First-principles data

Q: What does r2SCAN with spin–orbit coupling give for ZrFeCo (Imma)?
A: The orbital moments (spins along c, Co) is 0.084 μB, the orbital moments (spins along b, Fe) is 0.049 μB and the orbital moments (spins along b, Co) is 0.073 μB.

Q: What does r2SCAN give for Sr3Ru2Sn7 (Cmmm)?
A: The permittivity at 633 nm (ε1) is -1.9 and the permittivity at 633 nm (ε2) is 12.

Task: estimate the optB88-vdW result for NaLaTa2O6 (Fm-3m).
Answer: volume 13.0 Å³/atom

Q: What does r2SCAN give for Hf3Zn3Al (Imm2)?
A: The permittivity at 633 nm (ε1) is 2.4 and the permittivity at 633 nm (ε2) is 15.

Task: estimate the r2SCAN+rVV10 result for Fr2(OH)Br (P2_1/m).
Answer: volume 31.4 Å³/atom

Task: estimate the r2SCAN+rVV10 result for CsAgSnBr6 (P312).
Answer: formation energy -0.96 eV/atom

Task: estimate the r2SCAN result for ZrVZn (Imm2).
Answer: formation energy -0.19 eV/atom

Task: estimate the r2SCAN result for Pd21Pb2P6 (Fm-3m).
Answer: shear modulus 39 GPa and Young's modulus 110 GPa

Task: estimate the HSE06 result for B 1s core-level photoemission in Ga3BN4 (Cm).
Answer: binding energy from the valence band top 189.32 eV

Q: What does r2SCAN+rVV10 give for C21H17ClFN3O2 (P1)?
A: The hole mass (at 16° from [110]) is 2.8 m_e and the hole mass (at 4° from [1−10]) is 11 m_e.

Task: estimate the PBEsol result for La2Zr2S7 (Fd-3m).
Answer: mean electron effective mass 0.35 m_e

Q: What does HSE06 with spin–orbit coupling give for electrons in the conduction band of CsSb2F7 (C2/c)?
A: The highest power factor over relaxation time (300 K) is 5.5 ×10¹⁰ W/(m K² s), the highest power factor over relaxation time (600 K) is 11 ×10¹⁰ W/(m K² s) and the highest power factor over relaxation time (900 K) is 15 ×10¹⁰ W/(m K² s).

Q: What does HSE06 give for a Va_{Te} center in Cu2Al2Te3Se (C2) (2a (0, 0.74, 0)) (remark: further charges may be stable)?
A: The transition level above valence band (+2/0) is 0.27 eV, the transition level below conduction band (+2/0) is 1.77 eV, the transition level above valence band (0/-2) is 1.29 eV and the transition level below conduction band (0/-2) is 0.76 eV.

Task: estimate the r2SCAN result for WRh2Zn (Fm-3m).
Answer: spin polarisation of the current, negative for the minority spin 4 %, lowest plasma frequency of any direction 3.79 eV, highest plasma frequency of any direction 3.79 eV, resistivity times mean free path 10.1 10⁻¹⁶ Ω m², resistivity times mean free path, along the best axis 10.1 10⁻¹⁶ Ω m² and resistivity times mean free path, along the worst axis 10.1 10⁻¹⁶ Ω m²

Q: What does r2SCAN give for wurtzite-derived Mg2PN3 (for T = 300 K)?
A: The median free path (heat carriers) is 110 nm, the median speed (heat carriers) is 5.4 km/s and the median lifetime (heat carriers) is 18 ps.

Q: What does PET-OMat-S (machine-learned potential) give for PbHgSeTe (P4mm)?
A: The formation energy is -0.22 eV/atom.

Q: What does r2SCAN give for LiTlS2 (I-42d)?
A: The field gradient Vzz (Li) is 0.008 ×10²¹ V/m², the field gradient's asymmetry (Li) is 0.00, the quadrupole coupling size (Li) is 0.0073 MHz, the highest NQR line (Li) is 0.0037 MHz, the field gradient Vzz (Tl) is -0.067 ×10²¹ V/m² and the field gradient's asymmetry (Tl) is 0.00.

Task: estimate the r2SCAN result for YCrTeO6 (P-31c).
Answer: net magnetic moment 0.00 μB/atom

Task: estimate the r2SCAN result for MnAu6Zn12 (R-3).
Answer: net magnetic moment 0.21 μB/atom

Q: What does r2SCAN+U give for Pb2Ti4O9F2 (C2/m)?
A: The net magnetic moment is 0.00 μB/atom.

Task: estimate the r2SCAN result for BaLaMn2S5 (P4/mmm).
Answer: elastic constant (C11) 112 GPa, elastic constant (C12) 81.1 GPa, elastic constant (C13) 27.6 GPa, elastic constant (C33) 86.4 GPa, elastic constant (C44) 17.9 GPa and elastic constant (C66) 47.0 GPa

Task: estimate the r2SCAN result for NiSi2(001)/Si(001) interface with interstitial H (1.69 × 10¹⁴ atoms per square centimeter) (remark: another sort of site lies lower; an idealized interface; this method failed its lab check).
Answer: segregation energy (from the interior of Si) -1.38 eV, segregation energy (from the interior of NiSi2) -1.59 eV, partition energy (inside NiSi2 less inside Si) 0.22 eV and shift of the electron barrier (doped less clean) -0.10 eV

Q: What does r2SCAN give for perovskite YRuO3?
A: The mean Bader basin volume (Y) is 11.7 Å³, the mean Bader basin volume (Ru) is 11.8 Å³ and the mean Bader basin volume (O) is 11.2 Å³.

Task: estimate the r2SCAN+U result for MnIn3O6 (R-3).
Answer: other spins edge below the valence band top 1.89 eV and other spins edge above the conduction band bottom 0.08 eV